Simulation summary

Compound & Symmetry & Functional & Average Grüneisen parameter at room temperature from a machine-learning potential \\
\hline
β1-NiZn & #123 & PET-OMAD, quasi-harmonic to first order (on a structure that the potential relaxed and DFT didn't) & 1.71 \\